Computed values

[r2SCAN with spin–orbit coupling] C12H13ClN2O3 [P2_1, No. 4]: valence spin splitting = 0.00 meV, conduction spin splitting = 0.00 meV
[DFT-r2SCAN] La2Pd4InSi3 [P-4m2, No. 115]: field gradient Vzz (La) = 6.02 ×10²¹ V/m², field gradient's asymmetry (La) = 0.46, quadrupole coupling size (La) = 30.0 MHz, highest NQR line (La) = 6.28 MHz, field gradient Vzz (In) = -9.97 ×10²¹ V/m², field gradient's asymmetry (In) = 0.00
[DFT-r2SCAN] SbBO4 [I4_1/amd, No. 141], at 600 K: cubic forces at classical thermal displacements percent of harmonic = 15, four phonon percent of heat carrying phonons scattering = 6, tunnelling percent of conductivity = 7
[r2SCAN with HSE06 band edges] SrZn2(AsO4)2 [P2_1/c, No. 14], Mn_{Zn} center, site 4e at 0.43 0.07 0.72 (remark: further charges may be stable): transition level above valence band (+2/+1) = 1.06 eV, transition level below conduction band (+2/+1) = 4.01 eV, transition level above valence band (+1/-1) = 3.41 eV, transition level below conduction band (+1/-1) = 1.66 eV
[r2SCAN with HSE06 band edges] Sr9Cu2Zn4O14 [C2/m, No. 12], La_{Sr} center, site 4i at 0.19 0 0.73, in the growth that favours it most: formation energy with Fermi level in mid gap = 0.33 eV
[r2SCAN+rVV10 with HSE06 band edges] HfS2 [R-3m, No. 166], Ta_{Hf} center, in the growth that favours it most (remark: further charges may be stable): formation energy with Fermi level in mid gap = 0.24 eV
[r2SCAN+rVV10 with HSE06 band edges] cubic AlAs(110) on top of c-BN(110): valence offset (film less substrate) = 1.85 eV, conduction offset (film less substrate) = -1.96 eV
[r2SCAN+rVV10] P63mc MoN(10-10) on R-3m CuAlO2(01-12): shortest distance across = 1.92 Å
[HSE06 with spin–orbit coupling] Be2SnSiAs4 [I-4, No. 82], p-type carriers: Seebeck coefficient at 300 K (doping 1e+18 per cm³) = 358 μV/K, Seebeck coefficient at 300 K (doping 1e+19 per cm³) = 195 μV/K, Seebeck coefficient at 300 K (doping 1e+20 per cm³) = 95 μV/K, Seebeck coefficient at 300 K (doping 1e+21 per cm³) = 34 μV/K
[SCAN+rVV10] (101) CaLa2O2 surface [I4/mmm, No. 139], 12.0 Å film: theoretical band gap = 0.00 eV
[r2SCAN with HSE06 band edges] ZnAl10O16 [R3m, No. 160], N_{O} center, site 9b at 0.15 0.85 0.27 (remark: further charges may be stable): emission width at 300 K (electron capture at charge 0) = 0.85 eV
[DFT-r2SCAN] B3PAsSb [Cm, No. 8], +0.8% uniaxial strain along [100]: lowest optical phonon at the zone centre (negative if imaginary) = 155.5 cm⁻¹, mean lattice thermal conductivity at 300 K = 145.6 W/(m K), mean lattice thermal conductivity at 300 K with a single isotope of each element = 168.5 W/(m K)
[BEEF-vdW] (010) HfNb2MoC4 surface [C2/m, No. 12], 6.3 Å film: density of states within about 0.2 eV of the Fermi level = 0.441 states/eV per atom
[DFT-r2SCAN] BaAg2Al5 [Immm]: unscreened plasma energy of free electrons = 5.01 eV, least unscreened plasma energy over polarisations = 4.19 eV, lowest plasmon = 12.15 eV, sunlight absorbed by an opaque piece = 38 %, daylight through a 10 nm film = 14 %, width of hyperbolic range = 0.00 eV
[DFT-r2SCAN] NaAg2AcF8 [I422, No. 97]: net moment = 0.00 μB/atom
[r2SCAN with spin–orbit coupling] CdPd3O4 [Pm-3n], holes (remark: The undoped crystal's own electrons and holes change the coefficient by 10 μV/K or more up to 10²⁰ per cm³ at 300 K, up to 10²¹ at 600 K and up to 10²¹ at 900 K, and the second set's often at heavier doping and lower temperature too. Those values, of which some even have their sign reversed, hang on the overlap, and on giving electrons and holes the same relaxation time. r2SCAN can close a real gap): highest power factor over relaxation time (300 K) = 19 ×10¹⁰ W/(m K² s), highest power factor over relaxation time (600 K) = 30 ×10¹⁰ W/(m K² s), highest power factor over relaxation time (900 K) = 29 ×10¹⁰ W/(m K² s)
[DFT-r2SCAN] CaMgInGa [F-43m, No. 216]: interband ε2 (3 eV) = 11, interband ε2 (5 eV) = 3.1
[HSE06 with spin–orbit coupling] MgGa2SiAs4 [I-42m], holes: Seebeck coefficient at 900 K (doping 1e+18 per cm³) = 657 μV/K, Seebeck coefficient at 900 K (doping 1e+19 per cm³) = 460 μV/K, Seebeck coefficient at 900 K (doping 1e+20 per cm³) = 272 μV/K, Seebeck coefficient at 900 K (doping 1e+21 per cm³) = 124 μV/K
[DFT-r2SCAN] Ca2RuO4 [Cmce, No. 64]: plasma frequency = 2.56 eV, rms Fermi velocity = 4.23 ×10⁵ m/s, resistivity times mean free path = 33.0 ×10⁻¹⁶ Ω m², lowest plasma frequency = 0.40 eV, highest plasma frequency = 3.13 eV, resistivity times mean free path along best axis = 22.1 ×10⁻¹⁶ Ω m²
[PET-OMat-S (machine-learned potential)] ZrV2C [Cmcm, No. 63], +2.4% biaxial strain in the (010) plane: energy relative to the unstrained cell = 15.63 meV/atom, mean in-plane stress, positive in tension = 8.045 GPa
[r2SCAN+rVV10] graphite/single-layer WS2 junction: unrelaxed work of separation = 0.342 J/m², spacing = 3.393 Å, work function of the contact = 4.317 eV, change of vacuum level on adding the sheet = 0.230 eV
[DFT-r2SCAN] ZrFe0.25Co0.75Si [Pnma], random alloy: energy of formation = -0.77 eV/atom
[r2SCAN+U] Ba4NiTa10O30 [C2]: energy above hull = 25 meV/atom, density = 7.95 g/cm³, formation energy with spin-orbit coupling = -3.236 eV/atom
[DFT (LDA)] Al3GaSb3As [R3m, No. 160]: volume = 26.6 Å³/atom
[DFT-r2SCAN] CaMgPd2Ge2 [P-3m1, No. 164]: wavelength (dip in reflectance) = 390 nm, reflectance (dip in reflectance) = 28 %
[AM05] TiRh3 [Pm-3m]: density of states within about 0.2 eV of the Fermi level = 0.961 states/eV per atom, mean Fermi velocity = 3.930 10⁵ m/s
[r2SCAN+rVV10] TlGaGeTe3 [Cmcm]: field gradient Vzz (Tl) = 3.66 ×10²¹ V/m², field gradient's asymmetry (Tl) = 0.10, field gradient Vzz (Ga) = -4.15 ×10²¹ V/m², field gradient's asymmetry (Ga) = 0.52, quadrupole coupling size (Ga) = 17.2 MHz, highest NQR line (Ga) = 8.95 MHz
[DFT-r2SCAN] Sr2Mg4Sn3Bi [P-4m2]: interband ε2 (0.5 eV) = 10, interband ε2 (0.75 eV) = 7.9, interband ε2 (1 eV) = 4.4, interband ε2 (1.25 eV) = 4.2, interband ε2 (1.5 eV) = 7.2, interband ε2 (2 eV) = 17
[DFT-r2SCAN] Ti3Pd2Al3 [Immm, No. 71]: field gradient Vzz (Pd) = -1.73 ×10²¹ V/m², field gradient's asymmetry (Pd) = 0.44, quadrupole coupling size (Pd) = 27.7 MHz, highest NQR line (Pd) = 8.02 MHz
[DFT-HSE06] Y6RhO12 [R-3, No. 148]: theoretical band gap = 1.41 eV
[DD-r2SCANH] Rb3K2AgO2Te [P-4m2, No. 115]: theoretical band gap = 3.77 eV
[DFT-r2SCAN] Nb6Mo4CoRu [I4/mmm, No. 139]: density = 9.367 g/cm³, mean distance to the nearest neighbour = 2.757 Å, lattice constant a = 4.528 Å, lattice constant c = 19.05 Å, mean distance from Co to its 14 nearest neighbours = 2.935 Å, mean distance from Ru to its 14 nearest neighbours = 2.937 Å